crystal, symmetry, theory, result
orthorhombic NiGe, Pnma, DFT (PBEsol), unit cell volume (8 atoms) 104.7 Å³; volume per atom 13.09 Å³
Ca4Ni3C5, "C2/m, no. 12", DFT (PBE), volume of the conventional unit cell (Z = 2) 376.8 Å³
Co3SnBi, Pnma, r2SCAN+rVV10, unit-cell volume 317.8 Å³; number of atoms in the cell 20
Ba2CaSeO6, "Fm-3m, no. 225", hybrid DFT (HSE06), unit-cell volume 549.4 Å³; number of formula units Z 4